crystal & space group & case & theory & result \\
\hline
Tl(0001) on N-ended Ti3AlN(001) (antiperovskite structure) & - & - & r2SCAN+rVV10 & work of interfacial separation per unit area 1.19 J m⁻²; min(W$_{sep}$, 2γ_metal) 0.94 J m⁻²; θ$_c$ 0 deg; separation between the metal and substrate slabs 2.45 Å \\
HfO$_4$Zr & No. 7 & (V$_{\mathrm{O}}$–Al$_{\mathrm{Hf}}$) defect complex, ordered mixed crystal & r²SCAN & metastable charge-state transition level (-3/-2) referenced to the VBM 4.41 eV \\
tetragonal Ga$_3$MnRu$_2$ & No. 129 & V$_{\mathrm{Mn}}$ (q = 0) & r²SCAN & change in net spin moment caused by a single vacancy 3.49 μ_B \\
orthorhombic Fe$_5$Ga$_3$ & No. 65 & - & r2SCAN+DMFT at 600 K with a fixed double counting, paramagnetic, with an assumed rate for phonons & DMFT-calculated dc resistivity in the PM phase at 600 K 139 μΩ-cm; DMFT thermopower in the paramagnetic state at 600 K 1 μV K⁻¹ \\
orthorhombic LaMgSb$_3$ & No. 57 & - & r2SCAN+rVV10 & La 5d partial density of states at the Fermi level per eV per La atom 0.20; La 4f partial density of states at the Fermi level per eV per La atom 0.085; Sb 5s partial density of states at the Fermi level per eV per Sb atom 0.018; Sb 5p partial density of states at the Fermi level per eV per Sb atom 0.36 \\
D03-ordered AlFe$_3$ & - & uniaxial [110] strain of +0.75% & PBEsol+DMFT & largest persistent d-electron local moment in the paramagnet 2.198 μ_B; maximum instantaneous local moment of a d shell 2.530 μ_B \\
KCl (100) covered by KHgF$_3$ (100) & - & - & r2SCAN+rVV10 & interface separation energy 0.829 J m⁻²; shortest film–substrate distance 2.60 Å; interface dipole Δ 0.208 eV \\
rhombohedral Sb$_4$Te$_3$ & No. 166 & Ni$_{\mathrm{Sb}}$ (3-fold site), substitution level 1/16 & MACE-MPA-0 (machine-learned potential) & ΔE$_{sub}$ 0.94 eV \\
triclinic Ca$_2$CrN$_3$ & No. 2 & at a temperature of 300 K & r²SCAN & frequency at 50% cumulative lattice thermal conductivity 87 cm-1; frequency at 90% cumulative lattice thermal conductivity 232 cm-1 \\
triclinic Ag$_2$BaBr$_8$Mn & No. 2 & - & r2SCAN+U+rVV10 & net magnetization 0.00 μB/atom \\
orthorhombic AgCa$_4$CuN$_2$ & No. 38 & - & r²SCAN & stiffness coefficient c$_{11}$ 123 GPa; stiffness coefficient c$_{12}$ 30.0 GPa; stiffness coefficient c$_{13}$ 34.0 GPa; stiffness coefficient c$_{22}$ 111 GPa; stiffness coefficient c$_{23}$ 29.8 GPa; stiffness coefficient c$_{33}$ 83.1 GPa \\
orthorhombic MgN$_2$Si & - & (120) facet & r²SCAN & surface energy 2.30 J m⁻² \\